Q: What does DFT (r2SCAN) give for La6Mg5Bi in Cmmm?
A: The energy above hull (E_hull) is 51 meV/atom, the cohesive energy (E_coh) is 3.15 eV per atom, the electronic density of states at the Fermi level N(EF) is 0.77 per eV per atom, the band value of the electronic specific heat coefficient is 21.8 mJ/(mol K²), the mass per unit volume is 5.09 g cm⁻³ and the heat of formation with spin-orbit effects included is -0.275 eV per atom.

Task: estimate the DFT (r2SCAN) result for YSc4Ir5 in P4/mmm.
Answer: energy above hull (E_hull) 17 meV/atom, cohesive energy (E_coh) 6.64 eV per atom, electronic density of states at the Fermi level N(EF) 0.31 per eV per atom, band value of the electronic specific heat coefficient 7.2 mJ/(mol K²), mass per unit volume 11.86 g cm⁻³ and heat of formation with spin-orbit effects included -1.033 eV per atom

Q: What does DFT (r2SCAN) give for W₂RuIr in Pmma?
A: The energy above hull (E_hull) is 90 meV/atom, the cohesive energy (E_coh) is 7.45 eV per atom, the electronic density of states at the Fermi level N(EF) is 0.73 per eV per atom, the band value of the electronic specific heat coefficient is 6.84 mJ/(mol K²), the mass per unit volume is 18.53 g cm⁻³ and the heat of formation with spin-orbit effects included is -0.105 eV per atom.

Q: What does DFT (r2SCAN) give for ScNi₃P₂ in C2/m?
A: The energy above hull (E_hull) is 0.0 meV/atom, the cohesive energy (E_coh) is 5.08 eV per atom, the electronic density of states at the Fermi level N(EF) is 0.49 per eV per atom, the band value of the electronic specific heat coefficient is 6.96 mJ/(mol K²) and the mass per unit volume is 6.27 g cm⁻³.